Simulation summary

CoAg4Cu3 (P3m1) by PBEsol -> volume of the conventional unit cell (8 atoms) 112.6 Å³, volume per atom 14.08 Å³
YBO3 (Pnma) by r²SCAN -> unit cell volume 213.8 Å³, number of formula units Z 4